First-principles data

At the r2SCAN meta-GGA level, orthorhombic Pd2HfSn [No. 59] shows a number of 5p electrons per tin atom in filled states of 3.0 and a mean energy of the filled tin 5p states measured from the Fermi level of -3.65 eV. According to r2SCAN meta-GGA, orthorhombic DyIrGe2 [No. 71] has a number of 5d electrons per dysprosium atom in filled states of 2.2, a mean energy of the filled dysprosium 5d states measured from the Fermi level of -2.94 eV, a number of 5d electrons per iridium atom in filled states of 8.1, a mean energy of the filled iridium 5d states measured from the Fermi level of -3.18 eV, a number of 4s electrons per germanium atom in filled states of 1.4 and a mean energy of the filled germanium 4s states measured from the Fermi level of -9.08 eV.